Formula, Symmetry, experiment, Method, Result
tetragonal Sc3MgGa12 intermetallic, P4/mmm, -, r2SCAN meta-GGA, unscreened intraband plasma energy 6.29 eV; minimum unscreened ħω_p over polarizations 5.90 eV; energy of the lowest plasmon mode 14.40 eV; quasi-static Q_LSPR (−ε1/ε2) at 633 nm 0.53; solar energy absorption of an opaque layer 25 %; visible light transmission (VLT) through a 10 nm film 11 %
tetragonal lithium lutetium fluoride (LiLuF4), I4_1/a, "band gap = 10.4 eV (scheelite, single crystal)", r2SCAN+D4, computed energy band gap 8.06 eV
triclinic Fe3IBr7, P1, -, r2SCAN+U+rVV10 shifted to the HSE06 gap, computed excess of the optical onset over the energy gap 0.06 eV; optical absorption edge at 10 μm⁻¹ (direct transitions only) 2.18 eV; direct-transition absorption coefficient α(589 nm) 7.1 per μm; photovoltaic efficiency limit of a 0.5 μm film from direct optical transitions 25.7 %
hexagonal CaY2Ga6 intermetallic, P6/mmm, -, r2SCAN meta-GGA, "lightness in the CIE L*a*b* color space 74; CIELAB a* (+ red, − green) 5; CIELAB b* (+ yellow, − blue) 9; colour coordinate C* (CIELAB) 11"